formula	symmetry	theory	remark	net magnetic moment μ [Bohr magnetons per atom]
Heusler YAu2In	#225	DFT (PBE)	-	0.00
LiCuO2	C2/m	HSEsol	-	0.00
Ag2MgO4	#88	DFT (r2SCAN)	-	0.00
KCuZrSe3	Cmcm	DFT (r2SCAN)	-	0.00
SrCeN2	#59	DFT (r2SCAN)	-	0.00
LuB2C2	#140	DFT (r2SCAN)	-	0.00
Cd3S2Br2	#166	HSE06+D3	-	0.00
Au3O	#176	DFT (r2SCAN)	-	0.00
NaHg3	#221	DFT (r2SCAN)	-	0.00
SrBiSbO6	#149	DFT (r2SCAN)	-	0.00
Ba3Mn4O9	P-6m2	r2SCAN+U	the magnetic order is undecided	0.38
LuCl3	#148	HSE06+D3	-	0.00
LiNbS2	#160	DFT (r2SCAN)	-	0.00
PbSnW2O8	P1	r2SCAN+rVV10	-	0.00
YIr3Ga2	P6/mmm	DFT (r2SCAN)	-	0.00
Ba2TiMnO6	P4/mmm	DFT (PBE)	not the ground state	0.30